Calculated properties

PBEsol run on ordered Hf0.5Ti0.5O2 in Pmn21 finished: volume of the conventional unit cell = 222.3 Å³, number of atoms in the cell = 12, volume per atom = 18.52 Å³
PBEsol run on SiC3 in Cm finished: volume of the conventional unit cell (Z = 4) = 134.1 Å³
PET-OMat-S (machine-learned potential) run on Al4GaNP4 in Imm2 finished: volume of the conventional unit cell = 372.5 Å³, number of atoms in the cell = 20
PBE run on CsRbO6Cl2 in R3m finished: volume of the conventional unit cell (hexagonal axes) = 629.7 Å³, number of formula units Z = 3
GFN1-xTB (tight binding) run on ordered GaP0.5As0.5 in P3m1 finished: volume of the conventional unit cell (4 atoms) = 92.68 Å³, volume per atom = 23.17 Å³
r2SCAN+rVV10 run on PrAuBi2 in P4/nmm finished: volume of the conventional unit cell (8 atoms) = 216.5 Å³
SevenNet-l3i5 (machine-learned potential) run on indium nickel antimonide (InNiSb) in F-43m finished: volume of the conventional unit cell = 248.0 Å³, number of atoms in the cell = 12
r2SCAN+rVV10 run on gold fluoride (AuF5) in C2/c finished: volume of the conventional unit cell = 325.9 Å³, number of atoms in the cell = 24, volume per atom = 13.58 Å³
r2SCAN+rVV10 run on cesium scandium tin oxide (CsScSn2O6) in C2/m finished: volume of the conventional unit cell = 617.2 Å³, number of atoms in the cell = 40, volume per atom = 15.43 Å³
HSE06+D3 run on Te2Se in R3m finished: volume of the conventional unit cell (hexagonal axes) = 276.5 Å³, number of formula units Z = 3
MACE-MPA-0 (machine-learned potential) run on molybdenum phosphide (MoP) in P63/mmc finished: volume of the conventional unit cell = 56.76 Å³, number of atoms in the cell = 4, volume per atom = 14.19 Å³
r2SCAN+rVV10 run on Sn5SbTe4 in I4/m finished: volume of the conventional unit cell (20 atoms) = 616.6 Å³
r2SCAN+rVV10 run on In4GeTe4 in I-4 finished: volume of the conventional unit cell = 614.7 Å³, number of atoms in the cell = 18, volume per atom = 34.15 Å³
r2SCAN run on Ag2AlSbS4 in P1 finished: volume of the conventional unit cell = 182.8 Å³, number of atoms in the cell = 8
r2SCAN+rVV10 run on thallium fluoride (TlF) in I4/m finished: volume of the conventional unit cell (Z = 8) = 384.5 Å³
PBE run on Sn in Pm-3m finished: volume of the conventional unit cell = 30.20 Å³, number of atoms in the cell = 1
PBEsol run on silver tantalum oxide (AgTaO3) in R-3c finished: volume of the conventional unit cell (hexagonal axes, Z = 6) = 359.1 Å³
r2SCAN+rVV10 run on CuPt-ordered In2SbAs in R3m finished: volume of the conventional unit cell (hexagonal axes) = 376.3 Å³, number of formula units Z = 3
rigid-ion Morse (force field) run on Sc2SiGeO7 in Imma finished: volume of the conventional unit cell = 443.2 Å³, number of formula units Z = 4
PBEsol run on PdIn2Br4Cl2 in I4/mmm finished: volume of the conventional unit cell (18 atoms) = 478.9 Å³, volume per atom = 26.61 Å³
HSE06 run on intermetallic Mg2ScAu in F-43m finished: volume of the conventional unit cell = 308.5 Å³, number of atoms in the cell = 16
HSE06 run on Li3ClF6 in Cm finished: volume of the conventional unit cell = 227.2 Å³, number of formula units Z = 2
PBE run on MnGeS3 in R3 (remark: not the ground state) finished: volume of the conventional unit cell (hexagonal axes) = 532.9 Å³, number of formula units Z = 6
PET-MAD-S 1.6 (machine-learned potential) run on TlIn4IBr4 in Imm2 finished: volume of the conventional unit cell (Z = 2) = 747.6 Å³
LDA run on barium aluminum molybdenum oxide (Ba3Al2MoO9) in P-3m1 finished: volume of the conventional unit cell (Z = 1) = 178.9 Å³
MACE-MPA-0 (machine-learned potential) run on intermetallic NbW2 in Fmmm finished: volume of the conventional unit cell (12 atoms) = 200.5 Å³, volume per atom = 16.71 Å³
r2SCAN+D3(BJ) run on indium aluminum nitride (InAl6N7) in R3m finished: volume of the conventional unit cell (hexagonal axes, Z = 3) = 462.3 Å³, volume per atom = 11.01 Å³
r2SCAN run on barium rhodium lead phosphide (BaRh3PbP2) in R-3m finished: volume of the conventional unit cell (hexagonal axes) = 476.9 Å³, number of formula units Z = 3, volume per atom = 22.71 Å³
MACE-MPA-0 (machine-learned potential) run on CdHfSi2O7 in C2 finished: volume of the conventional unit cell (Z = 2) = 277.5 Å³, volume per atom = 12.61 Å³
r2SCAN+rVV10 run on C9H3FMn2O6 in C2/c finished: volume of the conventional unit cell (84 atoms) = 947.5 Å³, volume per atom = 11.28 Å³
LDA run on Cs2PbClBr5 in I4mm finished: volume of the conventional unit cell (18 atoms) = 580.1 Å³
r2SCAN run on Mg4Al3Ge4 in C2/m finished: volume of the conventional unit cell = 410.1 Å³, number of atoms in the cell = 22